DFT-r2SCAN gives CaBiPuO$_{6}$ (P$\bar{3}$1c) a magnetic moment of 0.11 μB per atom.
HSE06 + spin-orbit coupling gives ordered SnTe$_{0.25}$Se$_{0.5}$S$_{0.25}$ (P2/m) a thermoelectric power of the undoped crystal at room temperature of -44 μV K⁻¹, a thermoelectric power of the undoped crystal at 600 K of -32 μV K⁻¹ and a thermoelectric power of the undoped crystal at 900 K of 0 μV K⁻¹.
DFT-PBEsol gives Rh2In2Sn (P-3m1) (+3% biaxial strain in the (0001) plane, other dimensions held) a min. optical phonon freq. at Γ (imag. as negative) of 88.91 cm^-1.
DFT-r2SCAN gives a neutral P vacancy (next to 2 Al and 2 Ga) in Ga$_{4}$Al$_{2}$N$_{3}$P$_{3}$ (P2) (24-atom cell) a mean outward displacement of first-shell atoms from the defect site of -0.198 Å and a largest displacement of a host atom of 0.433 Å.